At the r2SCAN level, the Ge2Mn3Ni7(116) surface (space group I4/mmm) shows a surface energy σ of 1.64 J m⁻².